r2SCAN gives the O 1s core level of 2H delafossite CuAlO2 (reference: IrO2, in space group 136) a core-level-to-VBM binding energy difference of 530.63 eV, a XPS binding energy shift of 0.63 eV, an initial-state core-level shift of -1.40 eV and a final-state screening contribution to the chemical shift of 2.02 eV.
r2SCAN gives the P 2p core level of cubic ordered Ga0.75Al0.25P (P-43m) (reference: CoP, in space group 62) a core-level-to-VBM binding energy difference of 127.74 eV, a XPS binding energy shift of -1.76 eV, an initial-state core-level shift of -2.31 eV and a final-state screening contribution to the chemical shift of 0.55 eV.
r2SCAN predicts that the Pb 4f core level of cubic lead tin telluride PbSn3Te4 (Pm-3m) (reference: lead, in space group 225) has a core-level-to-VBM binding energy difference of 137.73 eV, a XPS binding energy shift of 0.83 eV, an initial-state core-level shift of 0.42 eV and a final-state screening contribution to the chemical shift of 0.41 eV.
r2SCAN predicts that the W 4f core level of WMoSe4 (P-6m2) (reference: tungsten, in space group 229) has a core-level-to-VBM binding energy difference of 31.80 eV, a XPS binding energy shift of 0.40 eV, an initial-state core-level shift of 0.30 eV and a final-state screening contribution to the chemical shift of 0.10 eV.
HSE06 predicts that the In 3d5/2 core level of In7AlAs8 (F-43m) has a core-level-to-VBM binding energy difference of 441.23 eV.
r2SCAN gives the B 1s core level of rhombohedral B6O (R-3m) (reference: ZrB2, in space group 191) a core-level-to-VBM binding energy difference of 187.56 eV, a XPS binding energy shift of -0.34 eV, an initial-state core-level shift of -1.42 eV and a final-state screening contribution to the chemical shift of 1.08 eV.
HSE06 gives the Mg 2p3/2 core level of ordered inverse spinel Mg2SnO4 (P4122) a core-level-to-VBM binding energy difference of 46.57 eV.
HSE06 predicts that the O 1s core level of rhombohedral LaAlO3 has a core-level-to-VBM binding energy difference of 526.64 eV.
r2SCAN gives the Si 2p core level of orthorhombic Ba2SiO4 (Pnma) (reference: silicon, in space group 227) a core-level-to-VBM binding energy difference of 98.49 eV, a XPS binding energy shift of -0.30 eV, an initial-state core-level shift of -2.32 eV and a final-state screening contribution to the chemical shift of 2.02 eV.
HSE06 gives the V 2p3/2 core level of beta-Zn2V2O7 (C2/m) a core-level-to-VBM binding energy difference of 514.33 eV.
HSE06 predicts that the O 1s core level of ordered inverse spinel Zn2SnO4 (P4122) has a core-level-to-VBM binding energy difference of 526.92 eV.
HSE06 gives the In 3d5/2 core level of KInP2S7 (C2) a core-level-to-VBM binding energy difference of 440.90 eV.